{"formula": "NaUICl4", "sg": "C2/m", "xc": "r2SCAN+U", "valence-band effective DOS at 300 K [per cm³]": 1.1e+21, "splitting between the top valence band and the next same-spin band [eV]": 0.01, "energy separation between the spin-up and spin-down valence-band maxima [eV]": 0.55}
{"formula": "Br₆KTl₂Y", "sg": "R3", "xc": "r2SCAN+rVV10", "in-plane electron effective mass m*ab [m_0]": 2.8, "electron effective mass along c [m_0]": 1.2}